Computed values

When tetragonal AgTi2 (I4/mmm) (-1.5% uniaxial strain along [001]) is calculated with GGA-PBEsol, the near-Fermi-level density of states (DOS, window half-width ≈ 0.2 eV) is 0.661 states/eV per atom, the average Fermi velocity is 3.383 10⁵ m/s, the strain energy per atom is 0.136 meV atom⁻¹ and the uniaxial stress σ (positive in tension) is -0.627 GPa.
When tetragonal Ni2ScSi2 (I4/mmm) is calculated with LDA (VWN), the near-Fermi-level density of states (DOS, window half-width ≈ 0.2 eV) is 0.699 states/eV per atom.
We ran r2SCAN+SOC on a (1 1 0) slab of tetragonal Al5Rh4Ti (P4/mmm) (4.2 Å film) and found that its near-Fermi-level density of states (DOS, window half-width ≈ 0.2 eV) is 0.671 states/eV per atom.
When tetragonal Al4Pd3AgSr2 (P-4m2) is calculated with GGA-PBEsol, the near-Fermi-level density of states (DOS, window half-width ≈ 0.2 eV) is 0.599 states/eV per atom.
When cubic ZnAg2Hf (Fm-3m) is calculated with GGA-PBEsol, the near-Fermi-level density of states (DOS, window half-width ≈ 0.2 eV) is 0.358 states/eV per atom, the average Fermi velocity is 6.280 10⁵ m/s, the VRH shear modulus G is 24.04 GPa, the aggregate Young's modulus Y (VRH) is 67.95 GPa, the elastic constant C11 is 136.4 GPa and the elastic constant C12 is 128.0 GPa.
We ran r²SCAN on trigonal Zr2C (dizirconium carbide) (P-3m1) and found that its near-Fermi-level density of states (DOS, window half-width ≈ 0.2 eV) is 0.606 states/eV per atom, its direction-averaged Drude plasma frequency is 3.398 eV, its free-carrier plasma energy in the ab plane is 3.848 eV, its Drude plasma energy ħω_p along the c axis is 2.241 eV, its mean ρ0 × λ over crystal directions is 18.05 10⁻¹⁶ Ω m² and its in-plane ρλ product is 14.37 10⁻¹⁶ Ω m².
When orthorhombic Ti2SiGe (Cmmm) is calculated with r2SCAN-L, the near-Fermi-level density of states (DOS, window half-width ≈ 0.2 eV) is 0.570 states/eV per atom and the average Fermi velocity is 3.285 10⁵ m/s.
We ran rev-vdW-DF2 on rhombohedral GeP (germanium phosphide) (R-3m) (on the lattice of SiP) and found that its near-Fermi-level density of states (DOS, window half-width ≈ 0.2 eV) is 0.077 states/eV per atom.
We ran LDA on tetragonal GaInSbP (P4/nmm) (remark: doubtful) and found that its near-Fermi-level density of states (DOS, window half-width ≈ 0.2 eV) is 0.360 states/eV per atom.
When orthorhombic AlLa2Si2 (Immm) (on the lattice of La2InSi2) is calculated with r²SCAN, the near-Fermi-level density of states (DOS, window half-width ≈ 0.2 eV) is 0.661 states/eV per atom, the direction-averaged Drude plasma frequency is 3.373 eV and the mean ρ0 × λ over crystal directions is 18.71 10⁻¹⁶ Ω m².
When cubic Cu3Mg3P4 (P-43m) is calculated with LDA, the near-Fermi-level density of states (DOS, window half-width ≈ 0.2 eV) is 0.457 states/eV per atom.
When Gd2MnFe2 (Immm) (at 7.5 GPa) is calculated with v2-sregTM, the near-Fermi-level density of states (DOS, window half-width ≈ 0.2 eV) is 0.974 states/eV per atom, the spin polarization near EF is 5.55 % and the maximum local spin moment is 6.951 μB.
When CrRh (P4/mmm) is calculated with r²SCAN, the near-Fermi-level density of states (DOS, window half-width ≈ 0.2 eV) is 0.784 states/eV per atom and the average Fermi velocity is 4.633 10⁵ m/s.
We ran HSE on a (101) thin film of Al5Co4Ru (about 11 Å thick ({510} on the underlying cubic axes), with Ge for the outermost Al) and found that its near-Fermi-level density of states (DOS, window half-width ≈ 0.2 eV) is 0.251 states/eV per atom, its spin polarization near EF is 1.32 % and its maximum local spin moment is 1.798 μB.
We ran HSE on FeIr8 (I4/mmm) (+3% biaxial strain in the (001) plane, other dimensions held) and found that its near-Fermi-level density of states (DOS, window half-width ≈ 0.2 eV) is 0.708 states/eV per atom, its spin polarization near EF is 18.97 % and its maximum local spin moment is 3.702 μB.
We ran r2SCAN+rVV10 on hexagonal TiSe2 (titanium diselenide) (P63/mmc) and found that its near-Fermi-level density of states (DOS, window half-width ≈ 0.2 eV) is 0.267 states/eV per atom and its energy difference ΔE with respect to the octahedral 1T phase is 138.9 meV atom⁻¹.
When rhombohedral Hg2SnPb2Se5 (R3m) is calculated with r²SCAN, the near-Fermi-level density of states (DOS, window half-width ≈ 0.2 eV) is 0.135 states/eV per atom.
When rhombohedral HfSTe (R-3m) is calculated with optB88-vdW, the near-Fermi-level density of states (DOS, window half-width ≈ 0.2 eV) is 0.208 states/eV per atom.
When tetragonal Co2RuMgC (P4/mmm) is calculated with PBEsol+SOC, the near-Fermi-level density of states (DOS, window half-width ≈ 0.2 eV) is 1.036 states/eV per atom, the maximum local spin moment is 0.839 μB and the highest atom-resolved orbital moment mL in absolute value is 0.032 μB.
We ran r²SCAN on cubic CdNi4Y (F-43m) (+0.5% biaxial strain in the (001) plane) and found that its near-Fermi-level density of states (DOS, window half-width ≈ 0.2 eV) is 0.668 states/eV per atom, its strain energy per atom is 0.452 meV atom⁻¹ and its direction-averaged in-plane stress σip (positive for tension) is 1.146 GPa.
We ran v2-sregTM on B2 RuTi and found that its near-Fermi-level density of states (DOS, window half-width ≈ 0.2 eV) is 0.244 states/eV per atom and its average Fermi velocity is 7.173 10⁵ m/s.
We ran HSEsol+SOC on trigonal PbGeSi (P-3m1) (remark: doubtful) and found that its near-Fermi-level density of states (DOS, window half-width ≈ 0.2 eV) is 0.407 states/eV per atom.
When a (1 1 0) slab of tetragonal Zn3CoTi4 (P4/mmm) (6.4 Å film) is calculated with r²SCAN, the near-Fermi-level density of states (DOS, window half-width ≈ 0.2 eV) is 0.637 states/eV per atom, the spin polarization near EF is -18.25 % and the maximum local spin moment is 1.673 μB.
When monoclinic Nb3Zr2Te4 (Cm) is calculated with HSE, the near-Fermi-level density of states (DOS, window half-width ≈ 0.2 eV) is 0.363 states/eV per atom.